orthorhombic SrCaSn (100) covered by cubic YZn (110), fit 3 was studied in r²SCAN+rVV10 (remark: this method failed a lab check: work of separation), where its separation work equals 1.28 J/m2.
Fm-3m Ag(111) on Cmcm BaPdS2(010), fit 3 was studied in r²SCAN+rVV10 (remark: this method failed a lab check: work of separation), where its separation work equals 0.745 J/m2.
Within r²SCAN+rVV10, cubic Si (110) covered by rhombohedral AgInO2 (01-12) is found to have a separation work of 2.16 J/m2, a shortest interfacial contact distance of 1.64 Å and a dipole-induced potential shift at the interface of -0.388 eV.
hexagonal AlN (11-20) covered by cubic NbIr3 (111) was studied in r²SCAN+rVV10 (remark: this method failed a lab check: work of separation), where its separation work equals 2.89 J/m2.
Within r²SCAN+rVV10, cubic Ge (110) covered by tetragonal InGaP2 (112) [zincblende (110)], fit 2 is found to have a separation work of 2.14 J/m2, a shortest interfacial contact distance of 2.36 Å and a dipole-induced potential shift at the interface of -0.131 eV.
CuAu (101) bonded to CaZrO3 (001) was studied in r²SCAN+rVV10 (remark: this method failed a lab check: a work of adhesion's change between two substrates), where its ideal work of separation (W_sep) equals 1.04 J/m2, its work of adhesion (lesser of the work of separation and twice the metal surface energy) equals 1.04 J/m2 and its θc equals 105 deg.
Within r²SCAN+rVV10, Li (110) bonded to TaSi2 (10−11) (remark: this method failed its lab check) is found to have an ideal work of separation (W_sep) of 1.95 J/m2, a work of adhesion (lesser of the work of separation and twice the metal surface energy) of 1.10 J/m2 and a θc of 0 deg.
Within r²SCAN+rVV10, orthorhombic Cu3Sn (001) covered by cubic Ti3AlC (100) is found to have a separation work of 2.62 J/m2, a shortest interfacial contact distance of 2.42 Å and a work function difference (Ti3AlC minus Cu3Sn) of -0.904 eV.
Within r²SCAN+rVV10, cubic CdSe (110) covered by monoclinic MoTe2 (001) (remark: this method failed a lab check: work of separation) is found to have a separation work of 0.23 J/m2.
tetragonal Si3Ge (110) [diamond structure (100)] covered by cubic PtAl (100) was studied in r²SCAN+rVV10 (remark: this method failed a lab check: work of separation), where its separation work equals 2.06 J/m2.
orthorhombic Ag2BaSnS4 (010) covered by rhombohedral MgAl2Se4 (0001) was studied in r²SCAN+rVV10, where its separation work equals 0.20 J/m2, its shortest interfacial contact distance equals 3.57 Å and its dipole-induced potential shift at the interface equals -0.19 eV.
Within r²SCAN+rVV10, monoclinic LaNbO4 (010) covered by orthorhombic BeAl2O4 (101) is found to have a separation work of 1.92 J/m2, a shortest interfacial contact distance of 1.59 Å and a dipole-induced potential shift at the interface of 0.97 eV.
Within r²SCAN+rVV10, cubic HfO2 (111) covered by cubic Li2O (111) is found to have a separation work of 0.387 J/m2, a shortest interfacial contact distance of 2.33 Å and a dipole-induced potential shift at the interface of -0.319 eV.
Within r²SCAN+rVV10, orthorhombic LaRh (010) covered by orthorhombic TaIrTe4 (001) is found to have a separation work of 1.13 J/m2, a shortest interfacial contact distance of 2.67 Å and a work function difference (TaIrTe4 minus LaRh) of 1.77 eV.
Within r²SCAN+rVV10, hexagonal AgCoO2 (10-10) covered by tetragonal AlInAs2 (100) [zincblende (110)] is found to have a separation work of 1.22 J/m2, a shortest interfacial contact distance of 1.80 Å and a dipole-induced potential shift at the interface of 0.04 eV.
Within r²SCAN+rVV10, tetragonal BaMoO4 (101) covered by orthorhombic MgSiN2 (010) is found to have a separation work of 1.08 J/m2, a shortest interfacial contact distance of 1.65 Å and a dipole-induced potential shift at the interface of 2.34 eV.
Within r²SCAN+rVV10, hexagonal AlN (11-20) covered by tetragonal ZrO2 (100) is found to have a separation work of 2.07 J/m2, a shortest interfacial contact distance of 1.79 Å and a dipole-induced potential shift at the interface of -1.70 eV.
Within r²SCAN+rVV10, cubic CaS (100) covered by hexagonal CaIn2P2 (0001) is found to have a separation work of 0.661 J/m2, a shortest interfacial contact distance of 2.64 Å and a dipole-induced potential shift at the interface of 1.50 eV.
cubic Y2O3 (110) covered by cubic Bi4Si3O12 (110) was studied in r²SCAN+rVV10, where its separation work equals 1.53 J/m2, its shortest interfacial contact distance equals 2.13 Å and its dipole-induced potential shift at the interface equals 1.12 eV.
tetragonal Ta2B (101) covered by hexagonal V2AlC (0001) was studied in r²SCAN+rVV10, where its separation work equals 4.88 J/m2, its shortest interfacial contact distance equals 2.20 Å and its work function difference (V2AlC minus Ta2B) equals 1.24 eV.
Within r²SCAN+rVV10, monoclinic HfO2 (10-1) covered by hexagonal Ru (10-10) (remark: this method failed a lab check: work of separation) is found to have a separation work of 1.72 J/m2.
orthorhombic Sr2Sn (100) covered by hexagonal GaN (11-20) was studied in r²SCAN+rVV10, where its separation work equals 1.18 J/m2, its shortest interfacial contact distance equals 2.40 Å and its dipole-induced potential shift at the interface equals 2.09 eV.
Sr(111) on AlN(10−10) (wurtzite structure) was studied in r²SCAN+rVV10 (remark: this method failed its lab check), where its ideal work of separation (W_sep) equals 1.57 J/m2, its work of adhesion (lesser of the work of separation and twice the metal surface energy) equals 0.86 J/m2 and its θc equals 0 deg.
BL HfTe3 was studied in r²SCAN+rVV10 (remark: this method failed a lab check: work of separation), where its interfacial work of separation equals 0.381 J/m2.
hexagonal WS2 (0001) covered by monoclinic PbTi3O7 (001) was studied in r²SCAN+rVV10, where its separation work equals 0.31 J/m2, its shortest interfacial contact distance equals 3.07 Å and its dipole-induced potential shift at the interface equals -0.13 eV.
Within r²SCAN+rVV10, I4/mmm WSi2(001) on Fm-3m Cu(100), fit 4 is found to have a separation work of 3.36 J/m2, a shortest interfacial contact distance of 2.23 Å and a work function difference (WSi2 minus Cu) of 0.0513 eV.
Within r²SCAN+rVV10, triclinic HfZrO4 (001) [baddeleyite (001)] covered by cubic ScS (100) (remark: this method failed a lab check: work of separation) is found to have a separation work of 1.86 J/m2.
Pm-3m NiAl(111) on Fm-3m LaH2(111) was studied in r²SCAN+rVV10, where its separation work equals 3.19 J/m2, its shortest interfacial contact distance equals 1.58 Å and its work function difference (NiAl minus LaH2) equals 1.86 eV.
hexagonal WSe2 (0001) covered by tetragonal Cu2CdGeTe4 (110) was studied in r²SCAN+rVV10, where its separation work equals 0.230 J/m2, its shortest interfacial contact distance equals 2.43 Å and its dipole-induced potential shift at the interface equals 0.630 eV.
Within r²SCAN+rVV10, rhombohedral GeTe (11-20) covered by tetragonal Cu2CdSiTe4 (110) is found to have a separation work of 0.50 J/m2, a shortest interfacial contact distance of 2.51 Å and a dipole-induced potential shift at the interface of -0.03 eV.
tetragonal BaHI (001) covered by cubic LaBi (100) was studied in r²SCAN+rVV10 (remark: this method failed a lab check: work of separation), where its separation work equals 0.57 J/m2.
Sn(100) on TiSi(210) (FeB structure) was studied in r²SCAN+rVV10, where its ideal work of separation (W_sep) equals 1.50 J/m2, its work of adhesion (lesser of the work of separation and twice the metal surface energy) equals 1.19 J/m2, its θc equals 0 deg and its interfacial separation equals 2.18 Å.